Calculated properties

Q: What does DFT (PBEsol) give for SnHgAg2S2Se2 [P1]?
A: The unit cell volume is 409.4 Å³, the number of atoms in the cell is 16 and the volume per atom is 25.59 Å³.

Q: What does DFT (PBEsol) give for Pb2Sr3Ba3SbGe3 [C2]?
A: The unit cell volume is 802.2 Å³ and the number of atoms in the cell is 24.

Task: estimate the DFT (r2SCAN) result for OsTi3Na4O12 [Pc].
Answer: unit cell volume (40 atoms) 438.0 Å³

Q: What does DFT (r2SCAN) give for Ag2Au8Zn [C2/m]?
A: The unit cell volume is 378.0 Å³ and the number of atoms in the cell is 22.

Task: estimate the hybrid DFT (HSE06) result for TaCoPtZn [I-4m2].
Answer: unit cell volume 111.7 Å³ and number of formula units Z 2

Q: What does DFT (r2SCAN) give for B2Al4P5As [P3m1]?
A: The unit cell volume (Z = 1) is 216.0 Å³.

Task: estimate the DFT (PBEsol) result for GaPt5P [P4/mmm].
Answer: unit cell volume 104.1 Å³ and number of formula units Z 1

Task: estimate the MACE-MPA-0 (machine-learned potential) result for WZn2CuAs4 [I-42m].
Answer: unit cell volume (Z = 2) 364.2 Å³